{"formula": "chalcopyrite AgGaS2", "sg": "I-42d", "xc": "r²SCAN", "mean linear thermal expansion at 300 K [ppm/K]": 7.2, "mean linear thermal expansion from 300 to 1000 K [ppm/K]": 8.0, "fully quasi harmonic thermal expansion at 300 K [ppm/K]": 7.5, "mean Gruneisen parameter at 300 K": 0.83, "thermal pressure at 300 K [MPa/K]": 1.5, "zero point swelling [% of volume]": 0.49, "experimental value": "linear thermal expansion coefficient 3.33 10⁻⁶/K (chalcopyrite, 301 K, average over axes, X-ray powder diffraction)"}
{"formula": "Bi2SiO5", "sg": "Cmc21", "xc": "r²SCAN", "mean linear thermal expansion at 300 K [ppm/K]": 5.9, "mean linear thermal expansion from 300 to 1000 K [ppm/K]": 6.9, "fully quasi harmonic thermal expansion at 300 K [ppm/K]": 6.3, "mean Gruneisen parameter at 300 K": 0.57, "thermal pressure at 300 K [MPa/K]": 1.3, "zero point swelling [% of volume]": 0.52}